{"formula": "KNdW2O8", "sg": "C2/m, #12", "xc": "DFT-r2SCAN", "remark": "4f levels left out", "energy above hull (E_hull) [meV atom⁻¹]": 0.0, "density ρ [g/cc]": 6.73, "formation energy with SOC [eV/atom]": -2.732}
{"formula": "ZnGa2Se4", "sg": "P-42m, #111", "case": "at 300 K", "xc": "DFT-r2SCAN", "a-axis phonon thermal conductivity κph [W m-1 K-1]": 11, "lattice thermal conductivity along [010] [W m-1 K-1]": 11, "κL along c [W m-1 K-1]": 8.2}
{"formula": "SrH12O6Cl2", "sg": "P321", "case": "Te substituting for Cl, 1 in 4", "xc": "DFT-PBEsol", "substitution energy [eV]": 3.5}
{"formula": "ZrO(CO3)", "sg": "P2_1/m, #11", "xc": "r2SCAN+rVV10", "V/N [Å³/atom]": 12}
{"formula": "α-NaCuPO4", "xc": "DFT-r2SCAN", "one-dimensional r.m.s. amplitude of vibration of sodium atoms at 0 K [Å]": 0.069, "one-dimensional r.m.s. amplitude of vibration of copper atoms at 0 K [Å]": 0.043, "one-dimensional r.m.s. amplitude of vibration of phosphorus atoms at 0 K [Å]": 0.041, "one-dimensional r.m.s. amplitude of vibration of oxygen atoms at 0 K [Å]": 0.059}
{"formula": "K2PO3F", "sg": "Pnma, #62", "xc": "DFT-r2SCAN", "2p orbital population per F atom (occupied states)": 5.6, "occupied F 2p band center relative to the valence band maximum [eV]": -5.40}
{"formula": "Ca4ZnO5", "sg": "I4, #79", "case": "neutral vacancy on the zinc sublattice, Zn-rich", "xc": "DFT-r2SCAN", "formation enthalpy [eV]": 5.0}
{"formula": "TaRh", "case": "(001)-cut slab, about 11 Å thick ({0001} on the underlying hexagonal axes)", "xc": "mBEEF", "density of states N(E) averaged over approximately EF ± 0.2 eV [states/eV per atom]": 0.813}
{"formula": "Rh2GaSn", "sg": "P4/mmm", "xc": "DFT-r2SCAN", "modulus of rigidity [GPa]": 49.7, "modulus of elasticity in tension [GPa]": 137, "Poisson's coefficient ν": 0.38, "density ρ [g/cc]": 10.7, "K [GPa]": 183, "universal anisotropic index": 0.93}
{"formula": "Rb3KI4", "sg": "Cmmm", "xc": "EV93", "average electronic part of the relative permittivity": 2.635, "mean long-wavelength refractive index": 1.623}
{"formula": "orthorhombic antiperovskite Ba3SiO(010)", "case": "outermost layer a half layer of Ba, subsurface O, from the bulk band edges", "xc": "r2SCAN+rVV10", "CBM depth below vacuum [eV]": 1.4}
{"formula": "ScAuSi", "sg": "P63mc", "xc": "DFT-r2SCAN", "interband part of Im ε(ω) at a photon energy of 0.5 eV": 9.8, "interband part of Im ε(ω) at a photon energy of 0.75 eV": 16, "interband part of Im ε(ω) at a photon energy of 1 eV": 13, "interband part of Im ε(ω) at a photon energy of 1.25 eV": 14, "interband part of Im ε(ω) at a photon energy of 1.5 eV": 20, "interband part of Im ε(ω) at a photon energy of 2 eV": 25}
{"formula": "MgCdHgS3", "case": "(010)-cut slab, about 8 Å thick ({100} on the underlying tetragonal axes), with Te for the outermost S", "xc": "DFT-r2SCAN", "CBM depth below vacuum [eV]": 3.9}
{"formula": "BaSnS2", "sg": "P2_1/c, #14", "xc": "r2SCAN+rVV10", "modulus of rigidity [GPa]": 17, "modulus of elasticity in tension [GPa]": 44}
{"formula": "Ca10Bi4O3", "sg": "I4/mmm", "xc": "r2SCAN+rVV10", "mean net atomic charge of Ca from Bader analysis [e]": 1.34, "mean net atomic charge of Bi from Bader analysis [e]": -2.19, "mean net atomic charge of O from Bader analysis [e]": -1.56}
{"formula": "In3Ga3Al2P8", "sg": "Pm, #6", "case": "neutral antisite indium on the aluminum sublattice (site 2 of 2), 32-atom cell", "xc": "DSH", "calculated maximum bandgap in the neighbourhood of the Fermi energy [eV]": 2.029, "calculated highest occupied to lowest unoccupied eigenvalue gap [eV]": 2.029}
{"formula": "Ga3Al3P5Sb", "sg": "P3m1", "case": "neutral Ga vacancy (site 1 of 3), 36-atom cell", "xc": "DFT-r2SCAN", "avg. 1NN radial relaxation around the defect (+ outward, − inward) [Å]": -0.069, "maximum displacement of a host atom from its unrelaxed position [Å]": 0.174}
{"formula": "Sc4PdAg2Ga", "sg": "R-3m, #166", "xc": "MACE-MPA-0 (machine-learned potential)", "V/N [Å³/atom]": 20}
{"formula": "K2PbO2", "sg": "P-1, #2", "case": "fluorine-for-oxygen substitution (site 1 of 4), 1 in 16", "xc": "AK13", "total spin magnetic moment of the cell [μ_B]": 1}
{"formula": "Pr5Si2O8(SeO3)3F", "sg": "P-1", "xc": "DFT-r2SCAN", "average QTAIM atomic volume of Pr [Å³]": 16.7, "average QTAIM atomic volume of Si [Å³]": 2.8, "average QTAIM atomic volume of Se [Å³]": 15.8, "average QTAIM atomic volume of O [Å³]": 14.4, "average QTAIM atomic volume of F [Å³]": 12.4}
{"formula": "Y4MgAu5", "sg": "P4/mmm", "xc": "DFT-r2SCAN", "interband part of Im ε(ω) at a photon energy of 0.5 eV": 108, "interband part of Im ε(ω) at a photon energy of 0.75 eV": 48, "interband part of Im ε(ω) at a photon energy of 1 eV": 24, "interband part of Im ε(ω) at a photon energy of 1.25 eV": 16, "interband part of Im ε(ω) at a photon energy of 1.5 eV": 12, "interband part of Im ε(ω) at a photon energy of 2 eV": 7.8}
{"formula": "La2Pt4ZnSi3", "sg": "P-4m2", "xc": "DFT-r2SCAN", "net magnetization [Bohr magnetons per atom]": 0.0}
{"formula": "Mg3Ag7In2", "sg": "I4/mmm, #139", "xc": "DFT-r2SCAN", "modulus of rigidity [GPa]": 22.6, "modulus of elasticity in tension [GPa]": 62.2, "Poisson's coefficient ν": 0.37, "density ρ [g/cc]": 7.98, "K [GPa]": 81.9, "universal anisotropic index": 12}
{"formula": "SmB2C2", "sg": "P4/mbm", "xc": "DFT-r2SCAN", "relative increase in electrical resistivity with temperature at room temperature [% per K]": 0.48, "resistivity ρ at T = 77 K [uOhm cm]": 1.4, "ρ_wire (8 nm, 300 K, best of three axes) [uOhm cm]": 35, "current-weighted electron mean free path at room temperature [nm]": 10, "transport relaxation time τtr (Drude model, 300 K) [fs]": 11, "carrier thermal conductivity at room temperature according to the Wiedemann–Franz law [W m-1 K-1]": 46}
{"formula": "BaLaCuSe3", "sg": "Pnma, #62", "xc": "r2SCAN+rVV10", "one-dimensional r.m.s. amplitude of vibration of barium atoms at 0 K [Å]": 0.041, "one-dimensional r.m.s. amplitude of vibration of lanthanum atoms at 0 K [Å]": 0.036, "one-dimensional r.m.s. amplitude of vibration of copper atoms at 0 K [Å]": 0.054, "one-dimensional r.m.s. amplitude of vibration of selenium atoms at 0 K [Å]": 0.043}
{"formula": "B2 RhAl", "sg": "Pm-3m, #221", "case": "-3% biaxial strain in the (110) plane, other dimensions held", "xc": "HSE03", "lowest Γ-point phonon frequency excluding acoustic modes (imaginary reported as negative) [cm^-1]": 299.3}
{"formula": "Zr2InB2", "sg": "Cmmm, #65", "xc": "DFT-r2SCAN", "bulk modulus K [GPa]": 117}
{"formula": "Hg4Te3S", "sg": "P-4m2, #115", "xc": "DFT-r2SCAN", "V/N [Å³/atom]": 33}
{"formula": "Mg4PtZn3", "sg": "P4/mmm, #123", "xc": "DFT-r2SCAN", "spectral reflectance R(λ) at 450 nm [%]": 80, "spectral reflectance R(λ) at 550 nm [%]": 82, "spectral reflectance R(λ) at 633 nm [%]": 85, "spectral reflectance R(λ) at 650 nm [%]": 84}
{"formula": "Zr3CoAs2", "sg": "Pnma, #62", "xc": "DFT-r2SCAN", "average QTAIM atomic volume of Zr [Å³]": 15.8, "average QTAIM atomic volume of Co [Å³]": 14.8, "average QTAIM atomic volume of As [Å³]": 22.8}
{"formula": "CrV2O6", "sg": "P-1, #2", "xc": "r2SCAN+U shifted to the HSE06 gap", "refractive index at 589 nm approximately along c*": 2.28, "589 nm refractive index along an indicatrix axis inclined at 8° to b": 2.29, "refractive index nearly perpendicular to (100) at a wavelength of 589 nm": 2.43}
{"formula": "Zn20.4Si12.5In8.7O58.4 glass", "xc": "r2SCAN+rVV10", "remark": "a learned potential made the glass; this method failed its lab check; its conductivities tend to be low", "Allen–Feldman thermal conductivity κAF at room temperature [W m-1 K-1]": 0.649, "thermal diffusivity (300 K) [mm²/s]": 0.269}